crystal & symmetry & case & functional & remark & result \\
\hline
In2Ni2Sb & P-3m1, trigonal & - & MACE-MPA-0 (machine-learned potential) & - & formation enthalpy -0.11 eV atom⁻¹ \\
GaCo4La4 & C2/m, monoclinic & - & r2SCAN meta-GGA & - & electric field gradient V_zz at Ga -6.12 ×10²¹ V/m²; Ga quadrupolar asymmetry parameter η_Q 0.77; magnitude of the Ga quadrupole coupling constant 25.3 MHz; Ga NQR frequency ν_NQR (highest line) 13.8 MHz \\
Li2Co(SO4)2 & P21/c & - & r2SCAN+U & - & ⟨μ_spin(Co)⟩ including induced moments 3 μB \\
In2Ra3O5F2 & I4/mmm, tetragonal & - & r2SCAN meta-GGA & - & electron effective mass for density of states calculations 0.31 m_0; effective density of states in the conduction band at 300 K 4.4e+18 cm^-3; energy of the next conduction band above the lowest one 1.28 eV; m_h* 0.86 m_0; valence band DOS mass 2.5 m_0; hole effective density of states (Nv) at 300 K 1e+20 cm^-3 \\
Bi3PtBa2 & Fmmm, orthorhombic & - & r2SCAN+rVV10 & - & distance between the nearest platinum and bismuth atoms 2.68 Å; distance between the nearest barium and platinum atoms 3.38 Å; distance between the nearest barium and bismuth atoms 3.53 Å \\
FeSi-type AlPt & - & Al-site Ir, 1 out of 32 & HSE06 hybrid DFT & - & substitutional energy 3.65 eV \\
La2BaS4 & Pnma, orthorhombic & (001)-oriented surface, S-terminated, with S and Ba beneath & r2SCAN+rVV10 & - & specific surface energy 0.66 J/m^2 \\
SrCo2In9 & P6/mmm & - & r2SCAN meta-GGA & - & second-order elastic constant C11 112 GPa; second-order elastic constant C12 54.6 GPa; second-order elastic constant C13 36.2 GPa; second-order elastic constant C33 102 GPa; second-order elastic constant C44 35.4 GPa \\
MoWSe4 & P-6m2, hexagonal & neutral Mo self-interstitial, 24-atom supercell & r2SCAN+rVV10 & doubtful: the moment doesn't fit the electron count, so bands are partly filled on this k-mesh & net spin magnetization integrated over the cell 0.868 μB; largest local spin magnetic moment μ_spin 0.481 μB \\
UPb2TeO8 & P21/c, monoclinic & (001)-oriented surface, O-terminated, with Pb beneath, from the bulk band edges & r2SCAN meta-GGA & - & surface electron affinity 4.06 eV \\
TiB (101) on top of AgScSe2 (10-12) & - & - & r2SCAN+rVV10 & this method failed a lab check: work of separation & work of separation W_sep 2.26 J/m^2 \\
C11H9N5OS & P-1, triclinic & - & r2SCAN+rVV10 & - & m_h* at 17° from [1−11] 3.2 m_0; m_h* at 16° from [10−1] 10 m_0 \\